CB electrons in MgZn<sub>2</sub>S<sub>3</sub> (space group Cmc2<sub>1</sub>) was studied in r2SCAN + spin-orbit coupling, where its S (900 K, doping 1e+18 cm⁻³) equals -452 uV/K, its S (900 K, doping 1e+19 cm⁻³) equals -258 uV/K and its S (900 K, doping 1e+20 cm⁻³) equals -99 uV/K.
CrP3O9 (space group C2/c) was studied in r2SCAN+U, where its shear modulus equals 55.4 GPa, its Young's modulus equals 133 GPa, its Poisson's ratio (μ) equals 0.20, its ρ equals 3.01 g cm⁻³, its modulus of hydrostatic compression equals 72.1 GPa and its universal anisotropy equals 0.47.
Fd-3m LuRh2(100) on Pbcm TlF(100) was studied in r2SCAN+rVV10 with HSE06 band edges (remark: this method failed a lab check: a barrier's change between two metals on one substrate), where its E<sub>c</sub> − E<sub>F</sub> at the interface equals 0.81 eV and its E<sub>F</sub> − E<sub>v</sub> at the interface equals 2.68 eV.
CuAsS2 (space group Pnma) was studied in r2SCAN+rVV10 shifted to the HSE06 gap, where its calculated onset–gap separation (E<sub>onset</sub> − E<sub>gap</sub>) equals 0.04 eV, its threshold energy for direct absorption of 10 per micrometer equals 2.27 eV, its direct contribution to the absorption coefficient at 589 nm equals 7.5 per μm and its limiting efficiency of a 0.5-micrometre-thick solar cell based on the direct absorption spectrum equals 31.3 %.
Within DFT-r2SCAN, Sr2AuZn (space group P21/m) (on the lattice of Sr2RhZn) is found to have a calculated energy band gap of 0.0 eV.
XeF2 (space group I4/mmm) (-0.75% uniaxial strain along [001]) was studied in rVV10, where its CBM effective mass equals 1.10 m_e.
Within DFT-r2SCAN, CaNiCuAs<sub>2</sub> (space group I-4m2) (remark: metallic, and in good metals electrons carry most of the heat) is found to have a bulk modulus divided by modulus of rigidity of 2.21, a v<sub>l</sub> of 4.82 km s⁻¹, a transverse acoustic velocity of 2.56 km s⁻¹, a Debye sound velocity v<sub>D</sub> of 2.86 km s⁻¹, a Debye temperature of 332 K and a glass limit of κ<sub>lat</sub> of 0.84 W/mK.
Within DFT-r2SCAN, TiMo<sub>3</sub>Ga<sub>2</sub>C<sub>2</sub> (space group P3m1) is found to have a resistivity × MFP, worst axis of 82.3 ×10⁻¹⁶ Ω m².